First-principles data

- ZnSmPO (R-3m): HSE06 unit cell volume (hexagonal axes, 24 atoms) 415.2 Å³, volume per atom 17.30 Å³
- Nb2ZrSi2 (P4/mbm): r2SCAN cell volume V 166.7 Å³, number of atoms in the cell 10
- In8Ge3 (C2/m): PBEsol volume of the unit cell (Z = 2) 518.2 Å³
- AuCo2Ge2 (Pmma): PBE unit cell volume (10 atoms) 145.2 Å³
- CdPb2Se3 (P-3m1): LDA unit cell volume 152.0 Å³, number of atoms in the cell 6
- ScSr2SbO6 (C2/m): GAM unit cell volume 269.0 Å³, number of formula units Z 2
- Ag4Zr3 (I4/mmm): r2SCAN cell volume (Z = 2) 273.4 Å³, volume per atom 19.53 Å³
- GaInSc2N4 (P3m1): MACE-MPA-0+D3(BJ) (machine-learned potential) cell volume 110.2 Å³, number of formula units Z 1
- Cs2As2P (Fmmm): r2SCAN unit cell volume 1574 Å³, number of atoms in the cell 40, volume per atom 39.35 Å³
- Ir17TcMg36 (P4/mmm): PBEsol cell volume 890.5 Å³, number of atoms in the cell 54, volume per atom 16.49 Å³
- TlLi2NaI4 (Cmmm): r2SCAN unit cell volume 548.3 Å³, number of atoms in the cell 16
- TaTe2H (R3m): HSE06+D3 unit-cell volume (hexagonal axes) 241.0 Å³, number of atoms in the cell 12
- CaMg2As2 (P-3m1): PBE unit cell volume 118.6 Å³, number of atoms in the cell 5
- Zn13Mg (Fm-3c): SevenNet-l3i5 (machine-learned potential) cell volume (112 atoms) 1834 Å³
- Ga2Na2SSe3 (C2): SevenNet-0 (machine-learned potential) volume of the unit cell 420.6 Å³, number of formula units Z 2, volume per atom 26.29 Å³
- Hf3Mg4N7 (R3): r2SCAN conventional cell volume (hexagonal axes, 42 atoms) 465.4 Å³
- Ge-III: r2SCAN unit cell volume 250.9 Å³, number of atoms in the cell 12, volume per atom 20.91 Å³
- GaCuPdMg (F-43m): BLYP unit cell volume (Z = 4) 251.1 Å³
- Ca2GeS4 (P21): r2SCAN unit cell volume (14 atoms) 323.3 Å³
- rhombohedral KIO3 (R3m): HSE06 cell volume V (hexagonal axes, 15 atoms) 276.9 Å³, volume per atom 18.46 Å³
- CaPdAl6 (P4/mmm): r2SCAN unit cell volume (Z = 1) 154.4 Å³
- CuBr3 (R-3m): HSE06 volume of the unit cell (hexagonal axes, Z = 3) 328.9 Å³
- InGeHSe4 (P2): r2SCAN+rVV10 unit-cell volume 351.4 Å³, number of atoms in the cell 14
- TaRb3Te4 (P-421c): PBE conventional cell volume (Z = 2) 726.9 Å³
- chalcopyrite CdGeAs2: PBEsol unit cell volume (Z = 4) 399.4 Å³
- InScN2 (R3m): r2SCAN unit cell volume (hexagonal axes) 180.8 Å³, number of formula units Z 3
- LiFe4AlO8 (R3m): r2SCAN cell volume V (hexagonal axes) 425.9 Å³, number of formula units Z 3
- Mg13Al2O16 (C2/m): r2SCAN unit cell volume (62 atoms) 576.0 Å³
- Sr4Te3 (R-3m): LDA unit-cell volume (hexagonal axes, Z = 3) 793.4 Å³
- VTiCl6 (R-3): PBE volume of the conventional unit cell (hexagonal axes) 541.7 Å³, number of atoms in the cell 24
- NiAs-type ScTe (P63/mmc): r2SCAN unit-cell volume (4 atoms) 102.8 Å³
- Pd3NaB (P6/mmm): PET-OMAD-S (machine-learned potential) conventional cell volume (Z = 2) 144.6 Å³